Computed values

At the rVV10 level, CuV2F12 in P-1 shows a total magnetic moment of 1.00 μB/formula unit.
According to r2SCAN+rVV10, Cu5GaO3S in Pc has a total magnetic moment of 0.00 μB/formula unit.
According to r2SCAN, tetragonal Ca(BF4)2 in I4_1/acd has a total magnetic moment of 0.00 μB/formula unit.
At the r2SCAN level, tetragonal Bi7Al16NbSe32 in I4 (remark: the magnetic order is undecided) shows a total magnetic moment of 2.00 μB/formula unit.
According to r2SCAN, Mg2Pt4Ge in P4/mmm has a total magnetic moment of 0.00 μB/formula unit.
According to PBEsol, WFe3Ni4 in I4/mmm (remark: another spin order may be lower) has a total magnetic moment of 7.05 μB/formula unit.
According to WC, Zn6MnO8 in Fm-3m (remark: another spin order may be lower) has a total magnetic moment of 3.0 μB/formula unit.
At the MS1 level, monoclinic Ir2As5O12 in C2/m (remark: another spin order may be lower) shows a total magnetic moment of 0.90 μB/formula unit.
According to r2SCAN, tetragonal Pb2VO4 in I4/mmm (remark: other calculations of this phase find no net moment) has a total magnetic moment of 1.00 μB/formula unit.
According to HSEsol, cubic NaSrSnNbO6 in F-43m has a total magnetic moment of 0.00 μB/formula unit.
According to r2SCAN+rVV10, AgBI4 in Cc has a total magnetic moment of 0.00 μB/formula unit.
According to r2SCAN, orthorhombic Mg4NiO5 in Fdd2 (remark: the magnetic order is undecided) has a total magnetic moment of 2.0 μB/formula unit.
At the r2SCAN level, cubic SrAgH3 in Pm-3m shows a total magnetic moment of 0.00 μB/formula unit.
According to r2SCAN, orthorhombic CaB3O5(OH) in Pna2_1 has a total magnetic moment of 0.00 μB/formula unit.
According to r2SCAN+U, trigonal RbGaUBr6 in P-31c has a total magnetic moment of 2.00 μB/formula unit.
According to r2SCAN, tetragonal LaNbMoAl4 in I-4m2 has a total magnetic moment of 0.00 μB/formula unit.
According to r2SCAN, Ba2SrUO6 in P21/c has a total magnetic moment of 0.00 μB/formula unit.
According to r2SCAN, cubic Mg4Al6S13 in I-43m has a total magnetic moment of 0.00 μB/formula unit.
According to HSE06, hexagonal MnSn in P6/mmm (remark: other calculations of this phase find no net moment) has a total magnetic moment of 3.99 μB/formula unit.
According to r2SCAN, tetragonal Ti2Mo2In in I4/mmm has a total magnetic moment of 0.00 μB/formula unit.
According to r2SCAN, MgFeAs2O7 in C2 (remark: another spin order may be lower) has a total magnetic moment of 3.99 μB/formula unit.
According to r2SCAN, MgCoRu2C in P4/mmm has a total magnetic moment of 0.00 μB/formula unit.
At the r2SCAN+rVV10 level, Sc5SiTe4 in I4/m (remark: the magnetic order is undecided) shows a total magnetic moment of 0.72 μB/formula unit.
According to r2SCAN, tetragonal BaBe5P4 in I-4m2 has a total magnetic moment of 0.00 μB/formula unit.
According to r2SCAN, trigonal Ti2TcNi2Ga in P-3m1 has a total magnetic moment of 0.00 μB/formula unit.
At the HSE06 level, orthorhombic Li2Fe3VO8 in Imm2 shows a total magnetic moment of 5.00 μB/formula unit.
At the PW91 level, tetragonal CePd2Si2 in I4/mmm shows a total magnetic moment of 0.33 μB/formula unit.
At the r2SCAN+rVV10 level, monoclinic ScAsO4·H2O in C2/c shows a total magnetic moment of 0.00 μB/formula unit.
At the PBE level, orthorhombic CsCaLaTe3 in Cmcm shows a total magnetic moment of 0.00 μB/formula unit.
According to r2SCAN, tetragonal Ni15CuSb4 in P4/mmm (remark: the magnetic order is undecided) has a total magnetic moment of 1.28 μB/formula unit.
At the HSE06 level, Mg6PtO8 in Cmcm shows a total magnetic moment of 0.00 μB/formula unit.
At the r2SCAN level, Co4CuSn5 in P4/mmm (remark: another spin order may be lower) shows a total magnetic moment of 3.68 μB/formula unit.